First-principles data

crystal & space group & method & remark & result \\
\hline
titanium nitride (TiN) & - & DFT (PBEsol) & - & volume of the unit cell 74.31 Å³; number of formula units Z 4 \\
monoclinic Y₄CuAl & No. 15 & DFT (r2SCAN) & - & volume of the unit cell 654.2 Å³; number of formula units Z 4; volume per atom 27.26 Å³ \\
rhombohedral ZrRuN₂ & No. 166 & PET-OMAD-S+D3(BJ) (machine-learned potential) & - & volume of the unit cell (hexagonal axes, Z = 3) 121.5 Å³ \\
C54 titanium disilicide & - & DFT (r2SCAN) & - & volume of the unit cell (Z = 8) 335.0 Å³ \\
LaYSc2O6 & P-3m1 & SevenNet-0 (machine-learned potential) & - & volume of the unit cell (Z = 1) 145.8 Å³; volume per atom 14.58 Å³ \\
cubic Fe₄CoNi₃ & No. 229 & DFT (r2SCAN) & - & volume of the unit cell 183.4 Å³; number of atoms in the cell 16 \\
tetragonal tantalum dioxyfluoride (TaO₂F) & No. 131 & DFT (LDA) & - & volume of the unit cell (8 atoms) 118.1 Å³; volume per atom 14.77 Å³ \\
hexagonal Ti₂PtGa₃ & No. 194 & DFT (r2SCAN) & - & volume of the unit cell 185.6 Å³; number of atoms in the cell 12; volume per atom 15.47 Å³ \\
BaInP & P3m1 & BLYP+D3 & - & volume of the unit cell 97.23 Å³; number of atoms in the cell 3; volume per atom 32.41 Å³ \\
rhombohedral KO₃Br & No. 160 & PBE+D3 & - & volume of the unit cell (hexagonal axes, 15 atoms) 263.8 Å³ \\
orthorhombic Li₂MnN₂ & No. 72 & r²SCAN+rVV10 & - & volume of the unit cell 198.4 Å³; number of atoms in the cell 20 \\
tetragonal Bi₃O₄Cl & No. 123 & DFT (r2SCAN) & - & volume of the unit cell 140.1 Å³; number of atoms in the cell 8 \\
trigonal Rh₃SBr₇ & No. 156 & r²SCAN+rVV10 & - & volume of the unit cell (Z = 1) 265.0 Å³ \\
calcite-type magnesium carbonate & - & PBEsol+D3 & - & volume of the unit cell (hexagonal axes, 30 atoms) 276.8 Å³ \\
Ge2Bi5 & C2/m & r²SCAN+rVV10 & - & volume of the unit cell (28 atoms) 956.5 Å³; volume per atom 34.16 Å³ \\
orthorhombic BaNiTiSeS₂ & No. 63 & DFT (r2SCAN) & - & volume of the unit cell (24 atoms) 496.8 Å³ \\
orthorhombic boron thiophosphate (BPS₄) & No. 23 & HSE06+D3 & doubtful: it relaxed to a cell whose proportions differ from the given one's by over 8% & volume of the unit cell (12 atoms) 280.4 Å³; volume per atom 23.36 Å³ \\
trigonal Na₂Mn₃C₉Cl₈ & No. 164 & r²SCAN+rVV10 & - & volume of the unit cell 769.1 Å³; number of atoms in the cell 44 \\
tetragonal calcium diazenide (CaN₂) & No. 139 & RPBE & - & volume of the unit cell (Z = 2) 81.69 Å³ \\
monoclinic PtCo₇Ge₇Si & No. 8 & DFT (r2SCAN) & - & volume of the unit cell (32 atoms) 420.0 Å³; volume per atom 13.13 Å³ \\
orthorhombic SnSi₂Ge₃ & No. 44 & DFT (LDA) & - & volume of the unit cell (12 atoms) 273.2 Å³ \\
half-Heusler DyPdBi & - & hybrid DFT (HSE06) & not the ground state & volume of the unit cell (12 atoms) 298.5 Å³ \\
trigonal Ag₂CdIn₂S₅ & No. 156 & optB88-vdW & - & volume of the unit cell 539.7 Å³; number of formula units Z 2; volume per atom 26.98 Å³ \\
tetragonal Pb₄Ga₄GeS₁₂ & No. 114 & MS2 & - & volume of the unit cell 1003 Å³; number of atoms in the cell 42 \\
cubic ZrNb₃C₄ & No. 221 & DFT (r2SCAN) & - & volume of the unit cell 93.20 Å³; number of atoms in the cell 8; volume per atom 11.65 Å³ \\
rhombohedral Al₄ZrTi₂O₁₂ & No. 148 & DFT (PBEsol) & - & volume of the unit cell (hexagonal axes, 57 atoms) 556.9 Å³ \\
orthorhombic BiCdZnO₂(PO₄) & No. 62 & DFT (PBEsol) & - & volume of the unit cell (40 atoms) 524.0 Å³; volume per atom 13.10 Å³ \\
tetragonal In₅As₂Sb₃ & No. 119 & PET-OMAD-S (machine-learned potential) & - & volume of the unit cell 639.7 Å³; number of atoms in the cell 20; volume per atom 31.99 Å³ \\
orthorhombic LiRuWO₆ & No. 60 & r²SCAN+rVV10 & - & volume of the unit cell 381.2 Å³; number of formula units Z 4; volume per atom 10.59 Å³ \\
monoclinic Ba₂EuCl₇ & No. 14 & r²SCAN+rVV10 & - & volume of the unit cell (40 atoms) 1116 Å³ \\
ScGaAl2O6 & R3 & MACE-MPA-0 (machine-learned potential) & - & volume of the unit cell (hexagonal axes, 30 atoms) 291.4 Å³; volume per atom 9.713 Å³ \\
trigonal HfNb₃Mo₂N₆ & No. 156 & DFT (PBEsol) & - & volume of the unit cell 124.5 Å³; number of atoms in the cell 12; volume per atom 10.38 Å³ \\